Computed values

B2TaW [I41md, No. 109], spin-orbit: if heavy / Eliashberg theory (on r2SCAN's linear response, with PBEsol's spin-orbit correction) / clean-limit coherence length (r2SCAN, with any SOC correction): 407 nm / λ⟨ω²⟩ (r2SCAN, with any SOC correction): 749 meV²